Computed values

r2SCAN + spin-orbit coupling predicts that Ba2MgSeO6 (Fm-3m, no. 225) has a valence split off energy of 0.019 eV, a valence spin splitting of 0.00 meV, a valence spin splitting coefficient α of 0.00 eV Å, a conduction spin splitting of 0.00 meV and a conduction spin splitting coefficient α of 0.00 eV Å. r2SCAN + spin-orbit coupling predicts that magnesium hexafluorogermanate (MgGeF6) (Fm-3m, no. 225) has a valence split off energy of 0.034 eV, a valence spin splitting of 0.00 meV, a valence spin splitting coefficient α of 0.00 eV Å, a conduction spin splitting of 0.00 meV and a conduction spin splitting coefficient α of 0.00 eV Å. r2SCAN + spin-orbit coupling gives NaCu3TiSe4 (P-43m, no. 215) a valence split off energy of 0.027 eV, a valence spin splitting of 0.00 meV and a conduction spin splitting of 0.00 meV. r2SCAN + spin-orbit coupling predicts that HfSeS (P21/m) has a valence split off energy of 0.38 eV, a valence spin splitting of 0.00 meV, a valence spin splitting coefficient α of 0.00 eV Å, a conduction spin splitting of 0.00 meV and a conduction spin splitting coefficient α of 0.00 eV Å. r2SCAN + spin-orbit coupling predicts that Ca4Sb2Te (I-42d) has a valence split off energy of 0.59 eV, a valence spin splitting of 0.00 meV and a conduction spin splitting of 0.00 meV. r2SCAN + spin-orbit coupling gives AgCuI2 (Pmn21, no. 31) a valence split off energy of 0.39 eV, a valence spin splitting of 0.00 meV, a valence spin splitting coefficient α of 0.09 eV Å and a conduction spin splitting of 0.00 meV. r2SCAN + spin-orbit coupling predicts that Ca4Al6O12S (I-43m) has a valence split off energy of 0.057 eV, a valence spin splitting of 0.00 meV and a conduction spin splitting of 0.00 meV. r2SCAN + spin-orbit coupling predicts that half-Heusler ZrIrAs (F-43m, no. 216) has a valence split off energy of 0.66 eV, a valence spin splitting of 0.00 meV and a conduction spin splitting of 0.00 meV. r2SCAN + spin-orbit coupling gives MgZnSe2 (Pna21, no. 33) a valence split off energy of 0.37 eV, a valence spin splitting of 0.00 meV and a conduction spin splitting of 0.00 meV. r2SCAN + spin-orbit coupling predicts that La6MgGe2Se14 (P3, no. 143) has a valence split off energy of 0.43 eV, a valence spin splitting of 0.00 meV, a valence spin splitting coefficient α of 0.07 eV Å and a conduction spin splitting of 5 meV. r2SCAN + spin-orbit coupling predicts that LaYS2F2 (P4mm, no. 99) has a valence split off energy of 0.15 eV, a valence spin splitting of 0.00 meV and a conduction spin splitting of 0.00 meV. r2SCAN + spin-orbit coupling gives AgAl5Te8 (C2, no. 5) a valence split off energy of 0.51 eV, a valence spin splitting of 0.00 meV, a valence spin splitting coefficient α of 0.11 eV Å, a conduction spin splitting of 6 meV and a conduction spin splitting coefficient α of 0.41 eV Å. r2SCAN + spin-orbit coupling predicts that LiIn3As2Se2 (P-4m2, no. 115) has a valence split off energy of 0.33 eV, a valence spin splitting of 0.00 meV, a valence spin splitting coefficient α of 0.17 eV Å and a conduction spin splitting of 0.00 meV. r2SCAN + spin-orbit coupling gives Ba2HfSe2S2 (I4/mmm, no. 139) a valence split off energy of 0.40 eV, a valence spin splitting of 0.00 meV, a valence spin splitting coefficient α of 0.00 eV Å, a conduction spin splitting of 0.00 meV and a conduction spin splitting coefficient α of 0.00 eV Å.